Computed values

Formula; Symmetry; Theory; Result
intermetallic Pd₂PtSn₄; C2/m, no. 12; r²SCAN; 46 component of the elastic stiffness tensor in Voigt notation 24.4 GPa
intermetallic Ir₅Ga₆; Immm, no. 71; r²SCAN; "11 component of the elastic stiffness tensor in Voigt notation 334 GPa; 12 component of the elastic stiffness tensor in Voigt notation 146 GPa; 13 component of the elastic stiffness tensor in Voigt notation 143 GPa; 22 component of the elastic stiffness tensor in Voigt notation 360 GPa; 23 component of the elastic stiffness tensor in Voigt notation 146 GPa; 33 component of the elastic stiffness tensor in Voigt notation 303 GPa"
C₁₀H₈Cl₂MnN₂; Pban, no. 50; r2SCAN+rVV10; "44 component of the elastic stiffness tensor in Voigt notation 1.9 GPa; 55 component of the elastic stiffness tensor in Voigt notation 2.6 GPa; 66 component of the elastic stiffness tensor in Voigt notation 1.7 GPa"
C₂₆H₂₀Eu₂N₄O₁₈; P-1, no. 2; r2SCAN+rVV10; "11 component of the elastic stiffness tensor in Voigt notation 36.5 GPa; 12 component of the elastic stiffness tensor in Voigt notation 14.2 GPa; 13 component of the elastic stiffness tensor in Voigt notation 18.9 GPa; 22 component of the elastic stiffness tensor in Voigt notation 64.8 GPa; 23 component of the elastic stiffness tensor in Voigt notation 13.2 GPa; 33 component of the elastic stiffness tensor in Voigt notation 24.8 GPa"
Rb2AgCl3; Pnma; r2SCAN+rVV10; "11 component of the elastic stiffness tensor in Voigt notation 28.1 GPa; 12 component of the elastic stiffness tensor in Voigt notation 18.7 GPa; 13 component of the elastic stiffness tensor in Voigt notation 14.8 GPa; 22 component of the elastic stiffness tensor in Voigt notation 33.6 GPa; 23 component of the elastic stiffness tensor in Voigt notation 14.0 GPa; 33 component of the elastic stiffness tensor in Voigt notation 32.7 GPa"
MgMn4O8; Pc; r2SCAN+U; 46 component of the elastic stiffness tensor in Voigt notation -5.0 GPa
Hg2CdSe3; Cc; r2SCAN+rVV10; "44 component of the elastic stiffness tensor in Voigt notation 11.2 GPa; 55 component of the elastic stiffness tensor in Voigt notation 11.4 GPa; 66 component of the elastic stiffness tensor in Voigt notation 15.9 GPa; 15 component of the elastic stiffness tensor in Voigt notation 6.2 GPa; 25 component of the elastic stiffness tensor in Voigt notation -6.4 GPa; 35 component of the elastic stiffness tensor in Voigt notation -0.1 GPa"
calcium yttrium selenide (Ca₅YSe₆); C2/m, no. 12; r2SCAN+rVV10; 46 component of the elastic stiffness tensor in Voigt notation 14.5 GPa
intermetallic V₅Mo₇; C2/m, no. 12; r²SCAN; "44 component of the elastic stiffness tensor in Voigt notation 60.7 GPa; 55 component of the elastic stiffness tensor in Voigt notation 137 GPa; 66 component of the elastic stiffness tensor in Voigt notation 74.1 GPa; 15 component of the elastic stiffness tensor in Voigt notation -1.0 GPa; 25 component of the elastic stiffness tensor in Voigt notation 3.7 GPa; 35 component of the elastic stiffness tensor in Voigt notation -1.1 GPa"
YNb3(PO4)6; R3; r²SCAN; "11 component of the elastic stiffness tensor in Voigt notation 123 GPa; 12 component of the elastic stiffness tensor in Voigt notation 29.6 GPa; 13 component of the elastic stiffness tensor in Voigt notation 39.8 GPa; 33 component of the elastic stiffness tensor in Voigt notation 61.9 GPa; 44 component of the elastic stiffness tensor in Voigt notation 48.0 GPa; 14 component of the elastic stiffness tensor in Voigt notation -13.7 GPa"
CaZn3; Pnma; r²SCAN; "11 component of the elastic stiffness tensor in Voigt notation 91.8 GPa; 12 component of the elastic stiffness tensor in Voigt notation 36.1 GPa; 13 component of the elastic stiffness tensor in Voigt notation 40.6 GPa; 22 component of the elastic stiffness tensor in Voigt notation 106 GPa; 23 component of the elastic stiffness tensor in Voigt notation 31.6 GPa; 33 component of the elastic stiffness tensor in Voigt notation 84.8 GPa"
calcium manganese tungsten nitride (Ca₂MnWN₄); Pmn2₁, no. 31; r²SCAN; "44 component of the elastic stiffness tensor in Voigt notation 52.9 GPa; 55 component of the elastic stiffness tensor in Voigt notation 46.3 GPa; 66 component of the elastic stiffness tensor in Voigt notation 1.7 GPa"